Computed values

crystal, space group, theory, result
GeNiO3, R-3, HSE06 hybrid DFT, "volume of the unit cell (hexagonal axes, Z = 6) 287.7 Å³"
IThTl, P4/nmm, r²SCAN+rVV10, unit cell volume 184.4 Å³; number of formula units Z 2
KMgP, P63/mmc, r2SCAN meta-GGA, cell volume (6 atoms) 164.9 Å³
Ge5SnN8, I-4, SevenNet-l3i5+D3(BJ) (machine-learned potential), unit-cell volume 336.6 Å³; number of atoms in the cell 28
CInPr3, Pm-3m, r2SCAN meta-GGA, volume of the unit cell (5 atoms) 139.4 Å³; volume per atom 27.88 Å³
CoGePt2Si2Ti3, Amm2, GGA-PBE, volume of the conventional unit cell 264.8 Å³; number of atoms in the cell 18; volume per atom 14.71 Å³
Ni3PtSc2Si4, P-4m2, r2SCAN meta-GGA, unit cell volume 141.8 Å³; number of formula units Z 1; volume per atom 14.18 Å³
Be22Re, Fd-3m, r2SCAN meta-GGA, conventional cell volume 1514 Å³; number of atoms in the cell 184
CCd2Sc2, R-3m, PET-OMat-S (machine-learned potential), volume of the unit cell (hexagonal axes) 293.0 Å³; number of atoms in the cell 15; volume per atom 19.54 Å³
Li7MgN3, R-3m, r2SCAN meta-GGA, cell volume (hexagonal axes) 590.0 Å³; number of atoms in the cell 66
TlGeTe3, P-31m, rev-vdW-DF2, unit cell volume (10 atoms) 317.4 Å³
Ge2Pt3Si2, C2/m, r2SCAN meta-GGA, volume of the unit cell 232.6 Å³; number of atoms in the cell 14
IrPd, Pmmn, r2SCAN meta-GGA, volume of the conventional unit cell (Z = 2) 58.00 Å³
O4SiSn, I4_1md, GGA-PBEsol, volume of the unit cell 240.9 Å³; number of atoms in the cell 24
Ba2P2Zn, Ibam, r2SCAN meta-GGA, unit cell volume (Z = 4) 573.7 Å³
Mg2N4SiTi, Pm, HSE06 hybrid DFT, conventional cell volume (8 atoms) 91.23 Å³
ScBiO4, P2/c, GGA-PBEsol, cell volume (12 atoms) 150.9 Å³
AlB2Ga2P5, Cm, GGA-PBEsol, conventional cell volume (20 atoms) 327.1 Å³
Ge2Sn, Imm2, r2SCAN meta-GGA, unit cell volume (Z = 4) 320.5 Å³
Ca2HgSi, Fm-3m, r2SCAN meta-GGA, unit cell volume (Z = 4) 398.4 Å³
Ca2InN, Cmcm, r2SCAN meta-GGA, unit cell volume 351.2 Å³; number of formula units Z 4
Ag3Sn, I4/mmm, GGA-PBEsol, unit cell volume 145.6 Å³; number of formula units Z 2
AuCs8In8Tl3, R-3c, r2SCAN meta-GGA, "cell volume V (hexagonal axes, Z = 6) 5412 Å³"
AgAlMg2Se4, I-42m, r2SCAN meta-GGA, volume of the conventional unit cell 406.1 Å³; number of formula units Z 2
B6Ta2V, P6/mmm, r2SCAN meta-GGA, unit cell volume 79.02 Å³; number of atoms in the cell 9
CdMg3Se4, Pmm2, GGA-PBEsol, cell volume 213.2 Å³; number of formula units Z 1
GeO4Sn, P2_1, GGA-PBE, volume of the unit cell 206.4 Å³; number of formula units Z 2
spinel tin nitride, -, r2SCAN meta-GGA, unit-cell volume (Z = 8) 738.1 Å³
Mg3ZnO4, R-3m, RPBE, "conventional cell volume (hexagonal axes, 24 atoms) 243.5 Å³; volume per atom 10.15 Å³"
CuGaOTe, P3m1, PBE+U, volume of the unit cell (Z = 1) 76.35 Å³
AgCs, Pm-3m, r2SCAN meta-GGA, unit-cell volume (Z = 1) 87.22 Å³
NiAs-type chromium antimonide, -, MACE-MPA-0 (machine-learned potential), unit-cell volume 84.92 Å³; number of formula units Z 2